| Compound | Space group | System | Functional | Remark | Result | observed |
|---|---|---|---|---|---|---|
| RhRu<sub>2</sub> | Cmcm | - | r2SCAN | - | elastic constant (C44) 136 GPa; elastic constant (C55) 133 GPa; elastic constant (C66) 172 GPa | - |
| C<sub>12</sub>H<sub>16</sub>B<sub>2</sub>Mg | P2<sub>1</sub>/c | - | r2SCAN+rVV10 | - | electron mass (along b) 2.2 m_e; electron mass (at 2° from the normal to the bc plane) 13 m_e; electron mass (at 2° from c) 38 m_e | - |
| Sn<sub>2</sub>CdZnP<sub>2</sub>As<sub>2</sub> | C2 | [001] axis strained by +3%, remaining dimensions unchanged | r2SCAN0 | - | theoretical band gap 1.48 eV | - |
| K2MnCl6 | Fm-3m | - | r2SCAN+U | - | energy above hull 0.0 meV/atom; density 2.51 g/cm³ | density 2.56 g/cm³ (K2PtCl6 type, powder, X-ray density) |
| Am<sub>2</sub>CuCsS<sub>4</sub> | Cmcm | - | r2SCAN+rVV10 | - | volume 24.8 Å³ per atom | - |
| HfZr3Cu2 | P4mm | - | r2SCAN | metallic, and in good metals electrons carry most of the heat | electronic thermal conductivity by Wiedemann Franz at 300 K 21 W/(m K); bulk over shear modulus 2.29; longitudinal sound speed 4.70 km/s; transverse sound speed 2.47 km/s; mean sound speed 2.76 km/s; Debye temperature 307 K; minimum lattice thermal conductivity 0.75 W/(m K) | - |
| CuY<sub>2</sub>Si | Amm2 | - | r2SCAN | - | plasma frequency 2.51 eV; rms Fermi velocity 2.80 ×10⁵ m/s; resistivity times mean free path 23.3 ×10⁻¹⁶ Ω m²; lowest plasma frequency 1.93 eV; highest plasma frequency 3.29 eV; resistivity times mean free path along best axis 14.2 ×10⁻¹⁶ Ω m² | - |
| CsAgO | I4/mmm | interstitial O | DD-RSH-CAM | further charges may be stable | transition level above valence band (0/-1) 2.36 eV; transition level below conduction band (0/-1) 1.94 eV | - |
| calcium yttrium aluminate | I4mm | - | r2SCAN | - | gap slope with pressure -5.6 meV/GPa; theoretical gap slope with log volume 1.01 eV; theoretical least direct gap slope with log volume 0.16 eV; hydrostatic bulk modulus 180 GPa | - |
| amorphous titanium-oxygen (33.3 at.% Ti and 66.7 at.% O) | - | Re at the Ti position | HSE06 | this method failed its lab check; a learned potential made the glass; the carrier often lies away from the defect | standard deviation over sites of the transition level above valence band (0/-1) 0.15 eV | - |
| IrPd2Zn5 | I4/mmm | - | HSE06 | - | density of states within about 0.4 eV of the Fermi level 0.223 states/eV per atom | - |
| MnSr<sub>2</sub>S<sub>2</sub>F<sub>2</sub> | P-4m2 | - | r2SCAN | - | mean electron effective mass 1.20 electron masses | - |